Computed values

## Li2MgSnSe4 [I-4]
r2SCAN results
cell volume: 412.1 Å³
number of atoms in the cell: 16

## SnMg4SiO8 [F-43m]
rigid-ion Morse (force field) results
unit cell volume: 603.1 Å³
number of formula units Z: 4

## CuNiZn [Imma]
r2SCAN+rVV10 results
conventional cell volume: 145.9 Å³
number of formula units Z: 4

## Sn2Al3RuSc3 [P-62m]
r2SCAN results
volume of the conventional unit cell: 176.2 Å³
number of atoms in the cell: 9
volume per atom: 19.58 Å³

## GaMnMoC [P-3m1]
PBEsol results
volume of the unit cell (8 atoms): 95.39 Å³

## CuPd8Si2 [C2/m]
r2SCAN results
unit cell volume (22 atoms): 317.7 Å³

## Ni2TiO4 (nickel orthotitanate) [Fd-3m]
r2SCAN+U+rVV10 results
conventional cell volume: 577.9 Å³
number of formula units Z: 8
volume per atom: 10.32 Å³

## BiSrO2Cl [Cmcm]
HSE06+D3 results
conventional cell volume: 379.8 Å³
number of formula units Z: 4

## Cu6CaO8 [Fm-3m]
r2SCAN results
conventional cell volume (Z = 4): 767.4 Å³

## AgLaOTe [P4/nmm]
r2SCAN+rVV10 results
unit cell volume: 175.8 Å³
number of formula units Z: 2
volume per atom: 21.97 Å³

## Hf3P2 [Pnma]
PBEsol results
cell volume V (20 atoms): 349.7 Å³

## simple cubic bismuth
r2SCAN+rVV10 results
cell volume V (1 atom): 33.89 Å³

## In4NP2As [Cm]
mBEEF results
cell volume V: 377.4 Å³
number of atoms in the cell: 16

## InSrBa2O [P4/mmm]
r2SCAN+rVV10 results
volume of the unit cell: 155.7 Å³
number of formula units Z: 1

## WTa11 [Cmmm]
EAM (force field) results
cell volume: 426.9 Å³
number of atoms in the cell: 24

## AlSc3N4 [P-43m]
r2SCAN results
volume of the conventional unit cell (8 atoms): 107.6 Å³